DFT results

r²SCAN+rVV10 gives orthorhombic germanium monosulfide (remark: without LO-TO splitting) a highest phonon wavenumber at q = 0 (without LO–TO splitting) of 338 cm-1.